Computed values

Calculations on AlCuNiTi (space group F-43m) with HSE12s yield a minimum optical phonon frequency ω_min at the Γ point (imaginary modes negative) of 133.4 1/cm. Calculations on α-PbO (space group P4/nmm) (+1.6% uniaxial strain along [100], other dimensions held) with rVV10 yield a minimum optical phonon frequency ω_min at the Γ point (imaginary modes negative) of 80.06 1/cm. Calculations on Zn4As2IBr (space group I-4) (+0.8% biaxial strain in the (100) plane) with PBEsol yield a minimum optical phonon frequency ω_min at the Γ point (imaginary modes negative) of 37.42 1/cm. Calculations on MoSrF6 (space group P312) with HSE06 (remark: doubtful: two programs disagree under PBEsol) yield a minimum optical phonon frequency ω_min at the Γ point (imaginary modes negative) of 61.89 1/cm. With BEEF-vdW, we obtain for GaHg2AgTe4 (space group I-42m) (-1.2% equibiaxial strain in (001)) a minimum optical phonon frequency ω_min at the Γ point (imaginary modes negative) of 15.95 1/cm. With PBEsol, we obtain for Au2Nb3Ta (space group Amm2) a minimum optical phonon frequency ω_min at the Γ point (imaginary modes negative) of 69.08 1/cm. With PBEsol, we obtain for PdPtRhTa (space group I-4m2) a minimum optical phonon frequency ω_min at the Γ point (imaginary modes negative) of 118.5 1/cm, a ρ_ph(300 K) in the ab plane of 18.73 micro-ohm cm, a ρ_ph(300 K) along c of 14.47 micro-ohm cm, a dimensionless electron–phonon coupling λ_el-ph of 0.309 and an electronic mean free path ℓ at 300 K of 8.065 nm. Calculations on Al3GaAsSb3 (space group P3m1) with PBEsol yield a minimum optical phonon frequency ω_min at the Γ point (imaginary modes negative) of 39.69 1/cm. Calculations on In2ZnSiN4 (space group I-42m) with HSE06 yield a minimum optical phonon frequency ω_min at the Γ point (imaginary modes negative) of 148.2 1/cm. Calculations on iron monosulfide (space group P4/nmm) (+1% [100] uniaxial strain) with HSE06+D3(BJ) yield a minimum optical phonon frequency ω_min at the Γ point (imaginary modes negative) of 269.5 1/cm. With HSE06, we obtain for Sc4ZnP4S (space group R3m) a minimum optical phonon frequency ω_min at the Γ point (imaginary modes negative) of 30.38 1/cm. Calculations on PtIr (space group Pmma) (cell parameters taken from CoPt) with MACE-MPA-0 (machine-learned potential) yield a minimum optical phonon frequency ω_min at the Γ point (imaginary modes negative) of 105.2 1/cm. With SOGGA11, we obtain for BiYNa2Se4 (space group P2/m) (cell parameters taken from Na2AcBiSe4) a minimum optical phonon frequency ω_min at the Γ point (imaginary modes negative) of 53.64 1/cm. Calculations on K2Li2TiSe4 (space group C222) (+0.75% shear strain between [100] and [001]) with PBEsol yield a minimum optical phonon frequency ω_min at the Γ point (imaginary modes negative) of 29.15 1/cm, a mean high-frequency relative permittivity of 4.497 and a polarization-averaged long-wavelength refractive index of 2.121. With PBEsol, we obtain for NiVSb (space group F-43m) (at 2.5 GPa) a minimum optical phonon frequency ω_min at the Γ point (imaginary modes negative) of 210.4 1/cm. Calculations on HgMn2Mg3Te6 (space group P3m1) with HSE06 (remark: not the ground state) yield a minimum optical phonon frequency ω_min at the Γ point (imaginary modes negative) of 18.87 1/cm. Calculations on Ag4Au3 (space group Immm) (+1.2% [010] uniaxial strain) with r2SCAN yield a minimum optical phonon frequency ω_min at the Γ point (imaginary modes negative) of 32.67 1/cm. Calculations on PdCu4Au (space group F-43m) with HSE06 yield a minimum optical phonon frequency ω_min at the Γ point (imaginary modes negative) of 32.91 1/cm. Calculations on Pb2PtCaO6 (space group Cmmm) (at 7.5 GPa) with PBEsol yield a minimum optical phonon frequency ω_min at the Γ point (imaginary modes negative) of 70.80 1/cm. With r2SCAN, we obtain for PtTa7 (space group I4/mmm) (-1% [100] uniaxial strain) a minimum optical phonon frequency ω_min at the Γ point (imaginary modes negative) of 100.5 1/cm. With PBEsol, we obtain for AlCuNiZr (space group F-43m) a minimum optical phonon frequency ω_min at the Γ point (imaginary modes negative) of 121.2 1/cm, a dimensionless electron–phonon coupling λ_el-ph of 0.417 and an electronic mean free path ℓ at 300 K of 4.922 nm. Calculations on cubic perovskite BaMoO3 (space group Pm-3m) (-2% uniaxial strain along [111]) with HSE06 yield a minimum optical phonon frequency ω_min at the Γ point (imaginary modes negative) of 140.7 1/cm. With r2SCAN, we obtain for CdInAsS (space group R3m) (on the lattice of CdInPS) a minimum optical phonon frequency ω_min at the Γ point (imaginary modes negative) of 37.31 1/cm. With SevenNet-0 (machine-learned potential), we obtain for PdRuZrSi2 (space group I-4m2) a minimum optical phonon frequency ω_min at the Γ point (imaginary modes negative) of 82.20 1/cm. With HISS, we obtain for CdSrOTe (space group P63mc) a minimum optical phonon frequency ω_min at the Γ point (imaginary modes negative) of 37.56 1/cm. Calculations on VGaNaO4 (space group I-4) with MACE-MPA-0 (machine-learned potential) yield a minimum optical phonon frequency ω_min at the Γ point (imaginary modes negative) of 122.6 1/cm. Calculations on TlK2AsCl6 (space group R3) (+0.8% equibiaxial strain in (11-20)) with HSE06 yield a minimum optical phonon frequency ω_min at the Γ point (imaginary modes negative) of 21.40 1/cm. Calculations on Cs2Sr2PBi (space group P4mm) (+3% equibiaxial strain in (100)) with r2SCAN yield a minimum optical phonon frequency ω_min at the Γ point (imaginary modes negative) of 18.82 1/cm. With PET-OMat-S (machine-learned potential), we obtain for FeCoAs (space group F-43m) a minimum optical phonon frequency ω_min at the Γ point (imaginary modes negative) of 216.0 1/cm. Calculations on BaCd2AgZn (space group I4mm) with r2SCAN yield a minimum optical phonon frequency ω_min at the Γ point (imaginary modes negative) of 63.71 1/cm. Calculations on Cs3FrBr4 (space group Cmmm) (-0.75% equibiaxial strain in (010)) with r2SCAN yield a minimum optical phonon frequency ω_min at the Γ point (imaginary modes negative) of 21.48 1/cm, a mean high-frequency relative permittivity of 2.483 and a polarization-averaged long-wavelength refractive index of 1.576. With MACE-MPA-0 (machine-learned potential), we obtain for ZrTiGe (space group I4/mmm) a minimum optical phonon frequency ω_min at the Γ point (imaginary modes negative) of 101.5 1/cm.